Calculated properties

Formula; Space group; System; observed; Functional; Remark; Result
CdSb2; I4122; (100) surface, ending in half a plane of Cd over Sb; -; r2SCAN+rVV10; -; surface energy 0.55 J/m²
Au4 Cu1 Sc1; P4/mmm; -; -; r2SCAN meta-GGA; -; "mean Bader charge (Sc) 1.70 e; mean Bader charge (Cu) 0.41 e; mean Bader charge (Au) -0.53 e"
C3 Hf1 Zr2; P-3m1; -; -; r2SCAN meta-GGA; -; "elastic constant (C11) 471 GPa; elastic constant (C12) 114 GPa; elastic constant (C13) 120 GPa; elastic constant (C33) 466 GPa; elastic constant (C44) 183 GPa; elastic constant (C14) 8.1 GPa"
Y2Co6Al3B; P-6m2; -3% uniaxial strain along [0001], other dimensions held; -; GGA-PBEsol; doubtful; energy relative to the unstrained cell 8.798 meV/atom
Ni1 P8 Ta1; P-31c; (0001) slab, Ni termination above P; -; r2SCAN meta-GGA; -; work function 4.40 eV
C2/m Al2O3(100) on P42/nmc ZrO2(001); -; -; -; r2SCAN+rVV10 with HSE06 band edges; -; "valence offset (film less substrate) 1.52 eV; conduction offset (film less substrate) 2.47 eV"
Ca1 Mg1 Mn1 N2; P-3m1; -; -; r2SCAN meta-GGA; -; "density 3.80 g/cm³; energy above competing phases 44 meV/atom; cohesive energy 4.17 eV/atom"
Mo1 Nb2 Se6; C2/m; -; -; r2SCAN+rVV10; -; bulk modulus 42 GPa
Cr1 Na1 S4 Ti1; Cm; at a pressure of 2.5 GPa; -; GGA-PBEsol; -; lowest optical phonon at the zone centre (negative if imaginary) 94.67 cm⁻¹
Zr2Nb; P4/nmm; neutral Zr vacancy (13-fold site), 24-atom cell; -; GGA-PBEsol; -; density of states within about 0.4 eV of the Fermi level 1.426 states/eV per atom
Al2 Si1 Te1; I-42d; -; -; QSGW with the vertex; -; "band gap by QSGW with the vertex 1.82 eV; least direct gap by QSGW with the vertex 1.82 eV"
Fe5 Ga7 Sc1; Cm; neutral vacancy on the Fe sublattice (next to 3 Fe and 7 Ga), 26-atom supercell; -; HSE06 hybrid DFT; -; "density of states within about 0.4 eV of the Fermi level 0.282 states/eV per atom; spin polarisation near the Fermi level -18.86 %; net spin moment of the cell 23.01 μB; largest spin moment on one atom 3.016 μB"
Cl1 Ni1 O3 Sr2; P4/nmm; -; -; r2SCAN+U; -; "wavelength (dip in reflectance) 680 nm; reflectance (dip in reflectance) 8 %"
Ca2 Mn1 O6 Ta1; P-1; -; -; HSE06 hybrid DFT; -; sizes of the largest moments within atomic spheres (Mn) 3.33 μB
CsAcPo2; R-3m; -; -; r2SCAN+rVV10; -; "energy above hull 0.0 meV/atom; cohesive energy 3.90 eV/atom; density 6.71 g/cm³; formation energy with spin-orbit coupling -1.434 eV/atom"
Co1 Fe4 Nb1; F-43m; -; -; r2SCAN meta-GGA; -; magnetic moment 1.66 μB per atom
Ag2 Ba1 Ga1 Ge1; P4/nmm; -; -; r2SCAN-L; doubtful: it includes the strain energy of another functional's geometry; formation energy -0.30 eV per atom
Cu2 Hg1 In2 Se5; Cm; -; -; SCAN0; -; calculated band gap 1.12 eV
MgMnTaO6; P42nm; -; -; r2SCAN+U; -; "nearest neighbours (Mn–O) 1.87 Å; nearest neighbours (Ta–O) 1.95 Å; nearest neighbours (Mg–O) 2.02 Å"
ilmenite-type cobalt titanate; -; -; formation enthalpy = -291.5 kcal/mol (298 K); GGA-PBE; -; formation energy -2.08 eV per atom
Al4 Mg1 Pd3 Y2; P-4m2; -; -; r2SCAN meta-GGA; -; formation energy -0.74 eV per atom
Sr3LaFe4O12; Im-3m; -; -; r2SCAN+U; -; "field gradient's asymmetry (Fe) 0.00; field gradient Vzz (O) 10.2 ×10²¹ V/m²; field gradient's asymmetry (O) 0.12; quadrupole coupling size (O) 6.30 MHz; highest NQR line (O) 1.88 MHz"
InSbO3; R-3; -; -; r2SCAN+rVV10; -; "energy above hull 59 meV/atom; cohesive energy 4.42 eV/atom; density 5.68 g/cm³; formation energy with spin-orbit coupling -1.614 eV/atom"
Au1 Bi2 Pt1 Sr1; P21/m; -; -; r2SCAN+rVV10; -; "electrons per atom (filled shells, Pt 5d) 9.2; band centre from the Fermi level (filled shells, Pt 5d) -3.13 eV; electrons per atom (filled shells, Au 5d) 9.7; band centre from the Fermi level (filled shells, Au 5d) -4.78 eV; electrons per atom (filled shells, Bi 6s) 1.9; band centre from the Fermi level (filled shells, Bi 6s) -11.22 eV"
Co3 Ni2 Y1; P6/mmm; -; -; r2SCAN meta-GGA; -; magnetic moment 0.97 μB per atom
C2 La1 O6 Tl1; C2/c; -; -; r2SCAN meta-GGA; -; "field gradient Vzz (C) 2.91 ×10²¹ V/m²; field gradient's asymmetry (C) 0.19"
Ag2 O11 Ta4; R-3c; Ag self-interstitial; -; r2SCAN with HSE06 band edges; -; "relaxation energy (electron capture at charge +2) 0.45 eV; mean phonon energy (electron capture at charge +2) 60 meV; lower bound on the Huang Rhys factor (electron capture at charge +2) 7.6"
Al4 In1 P3 Sb2; R3m; -; -; GGA-PBEsol; -; bulk modulus 66 GPa
amorphous Ga39Zn33In28 oxide; -; -; -; r2SCAN+rVV10; a learned potential made the glass; "density 5.886 g/cm³; Young's modulus 108.620 GPa; mean coordination of the cations 4.791; mean bond length 2.013 Å; formation energy -1.817 eV/atom"
FeP2O6; C2/c; -; -; r2SCAN+U; -; "energy above hull 0.0 meV/atom; density 3.24 g/cm³"
Bi1 Mg4 Ni1; C2/c; -; -; r2SCAN meta-GGA; -; "plasma frequency 3.15 eV; rms Fermi velocity 4.85 ×10⁵ m/s; resistivity times mean free path 26.2 ×10⁻¹⁶ Ω m²; lowest plasma frequency 2.38 eV; highest plasma frequency 4.02 eV; resistivity times mean free path along best axis 18.0 ×10⁻¹⁶ Ω m²"
CuAu-ordered InGaP2; -; C replacing P; -; HSE06 hybrid DFT; -; "transition level above valence band (0/-1) 0.04 eV; transition level below conduction band (0/-1) 1.72 eV"